Computed values

r2SCAN+rVV10 run on EuCs2Br2Cl2 in #139 finished: V_zz(Cs) = -1.78 ×10²¹ V/m², EFG asymmetry parameter η at the Cs site = 0.00, absolute value of the nuclear quadrupole coupling constant of cesium = 0.148 MHz, highest pure quadrupole resonance frequency of cesium = 0.032 MHz, V_zz(Eu) = 2.77 ×10²¹ V/m², EFG asymmetry parameter η at the Eu site = 0.00
r²SCAN run on Fe5Ta3B2 in #127 finished: V_zz(B) = -0.31 ×10²¹ V/m², EFG asymmetry parameter η at the B site = 0.24, absolute value of the nuclear quadrupole coupling constant of boron = 0.301 MHz, highest pure quadrupole resonance frequency of boron = 0.152 MHz